Compound & Symmetry & Method & Remark & Result \\
\hline
Cs$_4$SnSiP$_4$ & P$\bar{4}$2m, No. 111 & r²SCAN+rVV10 & - & unit cell volume 346.6 Å³; number of formula units Z 1; volume per atom 34.66 Å³ \\
Sc$_2$CCl$_2$ & R$\bar{3}$m, No. 166 & r²SCAN+D3(BJ) & - & unit cell volume (hexagonal axes) 268.8 Å³; number of formula units Z 3; volume per atom 17.92 Å³ \\
InBN$_2$ & R3m, No. 160 & PET-MAD-S 1.6 (machine-learned potential) & - & unit-cell volume (hexagonal axes) 126.5 Å³; number of formula units Z 3 \\
MgMnIr$_4$Ga$_2$ & P4/mmm, No. 123 & r²SCAN & - & cell volume V (8 atoms) 111.3 Å³; volume per atom 13.91 Å³ \\
Zr2V2C3 & C2/m & r²SCAN & - & conventional cell volume 173.9 Å³; number of atoms in the cell 14; volume per atom 12.42 Å³ \\
RbO & F$\bar{4}$3m, No. 216 & MACE-MPA-0 (machine-learned potential) & - & unit-cell volume (8 atoms) 251.0 Å³ \\
BiSO3F & P21/m & r²SCAN & - & volume of the conventional unit cell 208.3 Å³; number of atoms in the cell 12; volume per atom 17.36 Å³ \\
MgTiS$_3$ & Cm, No. 8 & GGA-PBEsol & - & unit-cell volume (20 atoms) 386.0 Å³ \\
Ta$_4$VN$_5$ & P$\bar{6}$m2, No. 187 & r²SCAN & - & unit cell volume 104.2 Å³; number of formula units Z 1 \\
EuAgSn$_3$ & I4mm, No. 107 & HISS & - & volume of the conventional unit cell (10 atoms) 277.4 Å³ \\
FeCo2Ga4 & I4/mmm & r²SCAN & - & volume of the unit cell (14 atoms) 185.8 Å³ \\
CrTaF$_6$ & Fm$\bar{3}$m, No. 225 & r²SCAN+U & - & volume of the unit cell (32 atoms) 600.0 Å³ \\
EuSn$_5$I$_{12}$ & C2/m, No. 12 & r²SCAN+rVV10 & - & unit cell volume 1484 Å³; number of formula units Z 2 \\
Nd6Cu16Al7 & Fm-3m & r²SCAN & - & unit cell volume 1951 Å³; number of atoms in the cell 116 \\
MgIrRuFeC & Pmmm & HSE06 & not the ground state & unit-cell volume (Z = 1) 64.45 Å³; volume per atom 12.89 Å³ \\
Mg$_3$FeGe$_2$ & Cmmm, No. 65 & GGA-PBE & - & conventional cell volume (24 atoms) 484.3 Å³ \\
GeSi$_3$ & C2, No. 5 & MACE-MPA-0 (machine-learned potential) & - & unit-cell volume 355.2 Å³; number of atoms in the cell 16; volume per atom 22.20 Å³ \\
Hf$_5$Pt$_3$ & P$\bar{4}$m2, No. 115 & PET-MAD-S 1.6 (machine-learned potential) & - & cell volume 148.1 Å³; number of formula units Z 1; volume per atom 18.51 Å³ \\
AgHg$_2$InS$_4$ & I$\bar{4}$2m, No. 121 & r²SCAN & - & cell volume V (16 atoms) 405.1 Å³ \\
Ru$_2$MoAl$_7$Co & Cm, No. 8 & GGA-PBEsol & - & unit cell volume 305.0 Å³; number of atoms in the cell 22 \\
YZrSb$_2$ & C2/m, No. 12 & PET-MAD-S 1.6 (machine-learned potential) & - & unit cell volume 215.8 Å³; number of atoms in the cell 8; volume per atom 26.97 Å³ \\
CuGeAsS & Pmn2$_1$, No. 31 & r²SCAN & - & conventional cell volume 160.4 Å³; number of atoms in the cell 8 \\
Y11Pd4Cd9 & Cmmm & r²SCAN & - & unit cell volume 1164 Å³; number of atoms in the cell 48 \\
La$_3$Rh$_2$B$_2$N$_3$ & I4/mmm, No. 139 & r²SCAN & - & unit cell volume 299.6 Å³; number of formula units Z 2 \\
V$_2$O & P$\bar{3}$m1, No. 164 & PET-OMAD-S (machine-learned potential) & doubtful: it relaxed to a cell whose proportions differ from the given one's by over 8% & unit cell volume 31.07 Å³; number of formula units Z 1; volume per atom 10.36 Å³ \\
TiCu & P-6m2 & MACE-MPA-0 (machine-learned potential) & - & volume of the unit cell 29.08 Å³; number of formula units Z 1 \\
Al2Fe4Tb & P42/mnm & GGA-PBE & - & volume of the unit cell (14 atoms) 206.9 Å³ \\
AlGe & R$\bar{3}$m, No. 166 & r²SCAN & - & unit cell volume (hexagonal axes) 286.3 Å³; number of formula units Z 6 \\
K2MgSiS4 & I-42m & TM & - & unit cell volume (16 atoms) 361.4 Å³ \\
LiAlS$_2$ & I$\bar{4}$2d, No. 122 & revM06 & - & unit cell volume (Z = 4) 314.3 Å³ \\
ZnSi$_2$N$_2$Br$_4$ & P2$_1$, No. 4 & r²SCAN & - & unit cell volume (18 atoms) 410.0 Å³ \\
Pd$_8$Ge$_2$As & C2/m, No. 12 & r²SCAN & - & unit-cell volume (22 atoms) 334.6 Å³ \\